First-principles data

compound & space group & method & remark & result \\
\hline
CuPt-ordered Ga$_{2}$PAs & - & PBE+D3(BJ) & - & volume of the conventional unit cell (hexagonal axes) 263.4 Å³; number of formula units Z 3 \\
Hf2AlGe3 & Amm2 & r2SCAN & - & volume of the conventional unit cell (12 atoms) 211.7 Å³ \\
molybdenum vanadium carbide (MoVC$_{2}$) & #194 & rev-vdW-DF2 & - & volume of the conventional unit cell 79.33 Å³; number of atoms in the cell 8 \\
thorium manganese silicide (ThMn$_{2}$Si$_{2}$) & #139 & r2SCAN & - & volume of the conventional unit cell 176.5 Å³; number of formula units Z 2; volume per atom 17.65 Å³ \\
lanthanum gallium antimonide (LaGaSb$_{2}$) & #20 & r2SCAN+rVV10 & - & volume of the conventional unit cell 440.6 Å³; number of atoms in the cell 16 \\
actinium cobalt silicide (AcCo$_{2}$Si$_{2}$) & #139 & r2SCAN & - & volume of the conventional unit cell 176.3 Å³; number of atoms in the cell 10 \\
Hf$_{2}$Ir$_{2}$Co$_{2}$InPb & #115 & PBEsol & - & volume of the conventional unit cell (Z = 1) 129.9 Å³ \\
strontium cobalt oxide (Sr$_{2}$Co$_{2}$O$_{5}$) & #46 & revPBE+D3 & - & volume of the conventional unit cell (36 atoms) 470.2 Å³ \\
potassium cobalt oxide (KCoO$_{2}$) & #164 & r2SCAN+U & - & volume of the conventional unit cell 44.48 Å³; number of formula units Z 1 \\
GaSeBr & #160 & HSE06+D3 & - & volume of the conventional unit cell (hexagonal axes, 9 atoms) 238.9 Å³ \\
intermetallic Fe$_{7}$Ni & #225 & r2SCAN+rVV10 & not the ground state & volume of the conventional unit cell (Z = 4) 376.9 Å³ \\
mercury bromide (HgBr$_{2}$) & #36 & rev-vdW-DF2 & - & volume of the conventional unit cell 387.5 Å³; number of atoms in the cell 12 \\